Computed values

crystal  space group  functional  result
lanthanum copper telluride (LaCuTe)  P-6m2  AM05+SOC  volume of the unit cell (3 atoms) 70.54 Å³
HoCoO3  Pnma  RPBE  cell volume (Z = 4) 213.6 Å³
strontium calcium magnesium antimonide (SrCaMg4Sb4)  C2/m  PET-OMAD-S (machine-learned potential)  cell volume V 572.8 Å³; number of formula units Z 2
Ir5CoAl4 intermetallic  P4/mmm  PBEsol  cell volume V (10 atoms) 132.2 Å³; volume per atom 13.22 Å³
CuRh5Al9 intermetallic  R3  SOGGA11  cell volume (hexagonal axes, 45 atoms) 700.1 Å³
RbHgBr3  Pm-3m  PET-MAD-S 1.6 (machine-learned potential)  unit-cell volume (Z = 1) 172.4 Å³; volume per atom 34.48 Å³
Ni9Ge4B2  I-42m  r²SCAN  unit cell volume 326.1 Å³; number of formula units Z 2
BaY intermetallic  P-6m2  GAM  unit-cell volume 88.09 Å³; number of atoms in the cell 2
scandium nickel telluride (Sc5Ni2Te)  I4/mcm  r²SCAN  volume of the unit cell (Z = 4) 636.8 Å³
cubic perovskite rubidium zinc fluoride  -  SevenNet-l3i5 (machine-learned potential)  unit-cell volume 73.30 Å³; number of atoms in the cell 5
Ca2Ni4Ge3Sb  P-4m2  r²SCAN  cell volume (Z = 1) 170.1 Å³; volume per atom 17.01 Å³
Al3O3N  R-3m  r²SCAN  cell volume V (hexagonal axes, Z = 6) 380.5 Å³
CsCl-type LuPd  Pm-3m  revPBE+D3  unit cell volume (Z = 1) 38.80 Å³
ZnIn2SiN4  Pc  r²SCAN  unit-cell volume (Z = 2) 202.7 Å³
In4P2AsSb  P3m1  GFN1-xTB (tight binding)  unit cell volume (8 atoms) 229.0 Å³
ScAuAgGa  F-43m  PET-OMAD-S (machine-learned potential)  unit cell volume (Z = 4) 273.8 Å³
hafnium tungsten beryllium carbide (HfW2Be2C4)  P-3m1  HSE06  cell volume 86.22 Å³; number of atoms in the cell 9
V10Mo intermetallic  C2/m  PET-MAD-S 1.6 (machine-learned potential)  conventional cell volume 301.2 Å³; number of atoms in the cell 22; volume per atom 13.69 Å³
anatase TiO2  I41/amd  PET-OMAD-S (machine-learned potential)  unit-cell volume 135.6 Å³; number of atoms in the cell 12
zirconium tin antimonide (Zr4SnSb7)  Pm  r²SCAN  conventional cell volume (Z = 1) 290.2 Å³
thorium hafnium copper oxide (Th2Hf2Cu2O)  I4/mmm  r²SCAN  conventional cell volume 280.4 Å³; number of formula units Z 2
GdReCo  Imma  r²SCAN  cell volume V 209.6 Å³; number of formula units Z 4
strontium zinc nitride (SrZn2N2)  P2/m  PBEsol  unit cell volume (5 atoms) 72.51 Å³
rubidium potassium iodide (Rb4KI5)  I4/mmm  r²SCAN  volume of the conventional unit cell 990.6 Å³; number of formula units Z 2; volume per atom 49.53 Å³
CaF2-type PtGa2  -  PBE  volume of the unit cell (12 atoms) 219.8 Å³
Cs3BiCl6 (cesium hexachlorobismuthate(III))  Fm-3m  PBE  cell volume 1723 Å³; number of atoms in the cell 40
RbAtF2  R-3m  r²SCAN  conventional cell volume (hexagonal axes) 357.1 Å³; number of formula units Z 3
Zr3Pd2Al4 intermetallic  C2/m  r²SCAN  cell volume 320.2 Å³; number of formula units Z 2
thallium chromium vanadium sulfide (TlCr3V2S8)  Cm  r²SCAN  cell volume (Z = 2) 518.6 Å³; volume per atom 18.52 Å³
cubic copper(I) telluride  -  r2SCAN+rVV10  unit-cell volume 225.2 Å³; number of atoms in the cell 12; volume per atom 18.77 Å³
HfOTe  P3m1  r2SCAN+rVV10  unit cell volume 59.36 Å³; number of formula units Z 1; volume per atom 19.79 Å³
Li2SnF6 (lithium hexafluorostannate)  P-31m  optB88-vdW  cell volume V 99.31 Å³; number of formula units Z 1; volume per atom 11.03 Å³